DFT results

tetragonal CuAl2 (No. 141) was studied in r2SCAN, where its nearest neighbours (Cu–Al) equals 2.58 Å.

Within r2SCAN, tetragonal Ba2AgAu3As4 (No. 115) is found to have a nearest neighbours (Au–As) of 2.62 Å, a nearest neighbours (Ag–As) of 2.74 Å and a nearest neighbours (Ba–As) of 3.51 Å.

weberite-type Ag2ZnAlF7 was studied in r2SCAN, where its nearest neighbours (Al–F) equals 1.80 Å, its nearest neighbours (Zn–F) equals 2.00 Å and its nearest neighbours (Ag–F) equals 2.37 Å.

tetragonal Sc2FeCo5B2 (No. 127) was studied in r2SCAN, where its nearest neighbours (Co–B) equals 2.07 Å, its nearest neighbours (Fe–Co) equals 2.47 Å and its nearest neighbours (Sc–B) equals 2.49 Å.

Within r2SCAN, tetragonal Sr2Cu3O2Se2 (No. 139) is found to have a nearest neighbours (Cu–O) of 1.98 Å, a nearest neighbours (Cu–Se) of 2.50 Å and a nearest neighbours (Sr–O) of 2.58 Å.

Within r2SCAN, orthorhombic Li2CaCdSb2 (No. 26) is found to have a nearest neighbours (Li–Sb) of 2.77 Å, a nearest neighbours (Cd–Sb) of 2.83 Å and a nearest neighbours (Ca–Sb) of 3.13 Å.

Within r2SCAN, orthorhombic YMgPt2Ga4 (No. 38) is found to have a nearest neighbours (Pt–Ga) of 2.57 Å, a nearest neighbours (Mg–Pt) of 2.79 Å and a nearest neighbours (Y–Pt) of 2.81 Å.

Within r2SCAN, tetragonal Rh4Pt4In (No. 139) is found to have a nearest neighbours (Rh–Rh) of 2.74 Å, a nearest neighbours (Pt–In) of 2.75 Å and a nearest neighbours (Rh–Pt) of 2.75 Å.

Within r2SCAN, Ba2PrOsO6 (Fm-3m) is found to have a nearest neighbours (Os–O) of 1.96 Å, a nearest neighbours (Pr–O) of 2.33 Å and a nearest neighbours (Ba–O) of 3.04 Å.

monoclinic Ca2Tc3O8 (No. 12) was studied in r2SCAN, where its nearest neighbours (Tc–O) equals 1.96 Å and its nearest neighbours (Ca–O) equals 2.28 Å.

orthorhombic BaEuZnS3 (No. 63) was studied in r2SCAN+rVV10, where its nearest neighbours (Zn–S) equals 2.31 Å, its nearest neighbours (Eu–S) equals 2.85 Å and its nearest neighbours (Ba–S) equals 3.18 Å.

orthorhombic Ba2PdSe (No. 63) was studied in r2SCAN+rVV10, where its nearest neighbours (Pd–Pd) equals 2.91 Å and its nearest neighbours (Ba–Se) equals 3.24 Å.